According to r2SCAN, SrZn2As2 [P-3m1] has an electron density of states mass of 0.54 m_e, an effective density of conduction states at 300 K of 1e+19 per cm³, a distance to the next conduction band of 0.56 eV, a hole mass of 0.33 m_e, a hole density of states mass of 0.66 m_e and an effective density of valence states at 300 K of 1.3e+19 per cm³.
At the r²SCAN+U level, Bi2FePdO6 [P21/c] shows an electron density of states mass of 1.8 m_e, an effective density of conduction states at 300 K of 6e+19 per cm³, a distance to the next conduction band of its spin of 0.34 eV, a hole mass of 1.2 m_e, a hole density of states mass of 2.5 m_e and an effective density of valence states at 300 K of 9.7e+19 per cm³.
According to r2SCAN, BaSnF6 [Fm-3m] has an electron density of states mass of 0.73 m_e, an effective density of conduction states at 300 K of 1.6e+19 per cm³, a distance to the next conduction band of 3.01 eV, a hole mass of 14 m_e, a hole density of states mass of 36 m_e and an effective density of valence states at 300 K of 5.3e+21 per cm³.
At the r2SCAN level, RbSr(BH4)3 [Pna21] shows an electron density of states mass of 0.92 m_e, an effective density of conduction states at 300 K of 2.2e+19 per cm³, a distance to the next conduction band of 0.08 eV, a hole mass of 5.2 m_e, a hole density of states mass of 11 m_e and an effective density of valence states at 300 K of 8.7e+20 per cm³.
According to r2SCAN, RbMnScS3 [Cmcm] has an electron density of states mass of 3.5 m_e, an effective density of conduction states at 300 K of 1.6e+20 per cm³, a distance to the next conduction band of its spin of 0.08 eV, a hole mass of 4.1 m_e, a hole density of states mass of 8.1 m_e and an effective density of valence states at 300 K of 5.8e+20 per cm³.
According to r2SCAN, La2WO6 [Pmn21] has an electron density of states mass of 1.8 m_e, an effective density of conduction states at 300 K of 6e+19 per cm³, a distance to the next conduction band of 0.00 eV, a hole mass of 9.4 m_e, a hole density of states mass of 9.6 m_e and an effective density of valence states at 300 K of 7.5e+20 per cm³.
At the r2SCAN level, Ba4CuIr2O9 [P1] shows an electron density of states mass of 7.9 m_e, an effective density of conduction states at 300 K of 5.6e+20 per cm³, a distance to the next conduction band of its spin of 0.00 eV, a hole mass of 12 m_e, a hole density of states mass of 7.1 m_e and an effective density of valence states at 300 K of 4.7e+20 per cm³.
According to r²SCAN+rVV10, LiCeTeSe [R3m] has an electron density of states mass of 3.6 m_e, an effective density of conduction states at 300 K of 1.7e+20 per cm³, a distance to the next conduction band of its spin of 0.02 eV, a hole density of states mass of 29 m_e, an effective density of valence states at 300 K of 3.9e+21 per cm³ and a distance to the next valence band of its spin of 0.97 eV.
According to r2SCAN, BaEu(CN2)Br2 [Cm] has an electron density of states mass of 0.31 m_e, an effective density of conduction states at 300 K of 4.4e+18 per cm³, a distance to the next conduction band of its spin of 0.42 eV, a distance to the conduction bottom of the other spin of 0.21 eV, a hole mass of 45 m_e and a hole density of states mass of 16 m_e.
At the r²SCAN+rVV10 level, Ba3TiAs4 [Pnma] shows an electron density of states mass of 2.0 m_e, an effective density of conduction states at 300 K of 7.2e+19 per cm³, a distance to the next conduction band of 0.00 eV, a hole mass of 1.0 m_e, a hole density of states mass of 0.89 m_e and an effective density of valence states at 300 K of 2.1e+19 per cm³.
At the r²SCAN+rVV10 level, RaSr2Te3 [P-3m1] shows an electron density of states mass of 0.95 m_e, an effective density of conduction states at 300 K of 2.3e+19 per cm³, a distance to the next conduction band of 1.31 eV, a hole mass of 0.71 m_e, a hole density of states mass of 0.86 m_e and an effective density of valence states at 300 K of 2e+19 per cm³.
According to r2SCAN, CmZnPO [R-3m] has an electron density of states mass of 0.64 m_e, an effective density of conduction states at 300 K of 1.3e+19 per cm³, a distance to the next conduction band of its spin of 0.29 eV, a hole mass of 0.60 m_e, a hole density of states mass of 1.3 m_e and an effective density of valence states at 300 K of 3.9e+19 per cm³.
At the r²SCAN+rVV10 level, Tl2(SeH)I [P21/m] shows an electron density of states mass of 0.52 m_e, an effective density of conduction states at 300 K of 9.4e+18 per cm³, a distance to the next conduction band of 0.31 eV, a hole mass of 0.54 m_e, a hole density of states mass of 1.4 m_e and an effective density of valence states at 300 K of 4e+19 per cm³.
At the r²SCAN+U+rVV10 level, TlMoH2Br8 [P-1] shows an electron density of states mass of 3.4 m_e, an effective density of conduction states at 300 K of 1.6e+20 per cm³, a distance to the next conduction band of its spin of 0.03 eV, a distance to the conduction bottom of the other spin of 1.65 eV, a hole mass of 0.85 m_e and a hole density of states mass of 1.9 m_e.
At the r²SCAN+rVV10 level, Rb2SiTe3 [C2/m] shows an electron density of states mass of 0.91 m_e, an effective density of conduction states at 300 K of 2.2e+19 per cm³, a distance to the next conduction band of 1.09 eV, a hole mass of 1.3 m_e, a hole density of states mass of 1.3 m_e and an effective density of valence states at 300 K of 3.7e+19 per cm³.
According to r2SCAN, KFePd3O8 [Cm] has an electron density of states mass of 8.6 m_e, an effective density of conduction states at 300 K of 6.4e+20 per cm³, a distance to the next conduction band of its spin of 0.03 eV, a hole mass of 4.5 m_e, a hole density of states mass of 8.1 m_e and an effective density of valence states at 300 K of 5.8e+20 per cm³.